With r2SCAN0, we obtain for ScSe₂ in C2/m, No. 12 a volume of the conventional unit cell of 292.1 Å³ and a number of formula units Z of 4.
Calculations on Y₄MnFe₃O₁₂ in P2₁/c, No. 14 with DFT-HSE06 yield a volume of the conventional unit cell (40 atoms) of 448.0 Å³.
Calculations on ordered HgSn₀.₅Ge₀.₅P₂ in I4̄, No. 82 with vdW-DF3-opt1 yield a volume of the conventional unit cell (16 atoms) of 383.2 Å³ and a volume per atom of 23.95 Å³.
With r2SCAN+rVV10, we obtain for Ag2S3O10 in C2 a volume of the conventional unit cell (Z = 2) of 401.1 Å³.
With DFT-r2SCAN, we obtain for Ba₄Tl₃InBiAs₃ in Cm, No. 8 a volume of the conventional unit cell of 855.5 Å³ and a number of atoms in the cell of 24.
With DFT-PBE, we obtain for MgCu2-type CaAl₂ a volume of the conventional unit cell (Z = 8) of 515.7 Å³.
Calculations on CoFeTe₄ in P2/m, No. 10 with r2SCAN+rVV10 yield a volume of the conventional unit cell (6 atoms) of 140.7 Å³.
Calculations on BaSrTa2O6 in Amm2 with DFT-PBEsol yield a volume of the conventional unit cell of 265.7 Å³ and a number of formula units Z of 2.
Calculations on TiCo₂Rh in P4/mmm, No. 123 with DFT (LDA) yield a volume of the conventional unit cell (4 atoms) of 46.43 Å³ and a volume per atom of 11.61 Å³.
Calculations on GaAl₆As₅Sb₂ in R3m, No. 160 with DFT-PBEsol yield a volume of the conventional unit cell (hexagonal axes) of 1035 Å³ and a number of formula units Z of 3.
Calculations on SiTi in I4̄m2, No. 119 with DFT-r2SCAN yield a volume of the conventional unit cell of 63.66 Å³ and a number of formula units Z of 2.
With PET-OMAD-S (machine-learned potential), we obtain for Na₂SiAsP in Ima2, No. 46 a volume of the conventional unit cell (20 atoms) of 454.1 Å³.
Calculations on Cs₂HgSnTe₄ in I4̄2m, No. 121 with r2SCAN+rVV10 yield a volume of the conventional unit cell of 620.5 Å³, a number of formula units Z of 2 and a volume per atom of 38.78 Å³.
With GFN1-xTB (tight binding), we obtain for Ga6P5As in R3 a volume of the conventional unit cell (hexagonal axes) of 817.6 Å³, a number of formula units Z of 3 and a volume per atom of 22.71 Å³.
With PBEsol+D3(BJ), we obtain for NaLiS in P4/nmm, No. 129 a volume of the conventional unit cell of 98.09 Å³ and a number of formula units Z of 2.
With r2SCAN+U, we obtain for MnTaV₂O₈ in Cmmm, No. 65 a volume of the conventional unit cell (Z = 2) of 249.8 Å³.
With DFT-PBEsol, we obtain for CsCl-type ScPt a volume of the conventional unit cell of 34.73 Å³, a number of atoms in the cell of 2 and a volume per atom of 17.36 Å³.
With revPBE, we obtain for cubic Laves phase ScCo₂ a volume of the conventional unit cell of 335.5 Å³, a number of formula units Z of 8 and a volume per atom of 13.98 Å³.
Calculations on OsCu63 in Fm-3m with DFT-r2SCAN yield a volume of the conventional unit cell (Z = 4) of 2944 Å³.
With HSE06+D3, we obtain for orthorhombic erbium ferrite a volume of the conventional unit cell (20 atoms) of 215.8 Å³.
Calculations on Sr₄BaS₅ in I4/mmm, No. 139 with DFT (LDA) yield a volume of the conventional unit cell of 537.8 Å³, a number of formula units Z of 2 and a volume per atom of 26.89 Å³.
With r2SCAN+rVV10, we obtain for PdW₄Mo₃S₁₄ in R3, No. 146 a volume of the conventional unit cell (hexagonal axes) of 1232 Å³ and a number of atoms in the cell of 66.
With HSEsol, we obtain for SrPdZn2In in Imm2 a volume of the conventional unit cell of 214.7 Å³ and a number of formula units Z of 2.
With DFT-PBEsol, we obtain for BaCuGe in P6₃/mmc, No. 194 a volume of the conventional unit cell of 149.8 Å³ and a number of formula units Z of 2.